Simulation summary

compound; space group; method; lowest Drude plasma frequency in any crystal direction [eV]; largest plasma energy ħω_p along any direction [eV]; ωp (E ∥ a) [eV]; b-axis plasma energy ħω_p [eV]; ωp (E ∥ c) [eV]; rms group velocity of electrons at the Fermi energy [10⁵ m/s]
InSb2Te4; R-3m; DFT (r2SCAN); 2.09; 2.73; 2.73; 2.73; 2.09; 4.28